Compound	Space group	Theory	Neel temperature without 4f moments [K]	Magnon bandwidth [meV]	Slowest magnon speed [km/s]
Ho3ReO7	C2221	r2SCAN	56	39	6.1